Calculated properties

We ran r2SCAN meta-GGA on SrMg₂P₂O₈ (P3̄) and found that its root mean square displacement (RMSD) of strontium atoms along a single axis at 0 K is 4.5 pm and its root mean square displacement (RMSD) of strontium atoms along a single axis at 300 K is 10.6 pm.